Computed values

compound	symmetry	system	functional	formation energy E_f [eV]
tetragonal AuIn₇Sr₂	P4mm, tetragonal	Nᵢ (q = 0) center, 30-atom cell, from the pure elements	PET-MAD-S 1.6 (machine-learned potential)	0.49